First-principles data

Task: estimate the Meep, on r2SCAN with the gap of HSE06 result for Sr5Ge2N6 [C2/m] (gap: HSE06, wavelength: 193, period: 100, width: 30, height: 150).
Answer: wire-grid extinction ratio (ER) at λ = 193 nm 46.2 dB and transmittance of the wire-grid polariser at a wavelength of 193 nm 28 %